Crystal & Theory & VBO (BaS relative to La$_2$SiO$_5$) [eV] & CBO (BaS relative to La$_2$SiO$_5$) [eV] \\
\hline
BaS(100)/La$_2$SiO$_5$(010) interface & r2SCAN+rVV10 with HSE06 band edges & 1.61 & -1.57 \\